DFT results

Formula & Space group & Functional & Remark & Magnetic moment [μB/formula unit] \\
\hline
MgLu$_2$Ni$_9$ & No. 160 & DFT-PBEsol & doubtful & 1.74 \\
MnB$_2$O$_4$ & No. 4 & r²SCAN+U & - & 0.00 \\
Rb$_2$O & No. 141 & r²SCAN+rVV10 & - & 0.00 \\
CuZrSbO$_5$ & No. 36 & r²SCAN+rVV10 & - & 0.00 \\
Ti$_4$WCu$_3$ & No. 123 & PBEsol+SOC & another spin order may be lower & 1.88 \\
Fe2PdCo6 & C2/m & DFT (r2SCAN) & another spin order may be lower & 17.12 \\
MgV$_2$Te$_4$ & No. 12 & HSE12 & another spin order may be lower & 4.01 \\
TiVO$_4$ & No. 12 & hybrid DFT (HSE06) & - & 1.00 \\
TiCo$_2$Al & No. 123 & DFT-PBEsol & another spin order may be lower & 0.61 \\
Ru$_2$NbGe & No. 139 & DFT (r2SCAN) & the magnetic order is undecided & 0.86 \\
Ta$_6$VCr$_2$Co$_3$ & No. 71 & DFT (r2SCAN) & doubtful; another spin order may be lower & 2.37 \\
NaLiMnI$_2$Br$_2$ & No. 5 & r²SCAN+rVV10 & another spin order may be lower & 5.00 \\
Co$_7$GeSi & No. 156 & DFT-PBEsol & another spin order may be lower & 8.86 \\
La$_3$ZnGe$_3$ & No. 44 & DFT (r2SCAN) & the magnetic order is undecided & 0.00 \\
Ca$_2$PbNpO$_6$ & No. 146 & DFT (r2SCAN) & - & 0.00 \\
BaHg$_2$F$_6$ & No. 139 & DFT (r2SCAN) & - & 0.00 \\